{"formula": "BaSe", "sg": "Pm-3m", "xc": "r2SCAN+rVV10 and r2SCAN", "Raman efficiency (strongest line) [×10⁻⁹ per cm per sr]": 0, "total Raman scattering efficiency [×10⁻⁹ per cm per sr]": 0, "⟨ε∞⟩": 6.16, "measured": "BaSe (rock-salt, Fm-3m): electronic permittivity 4.97"}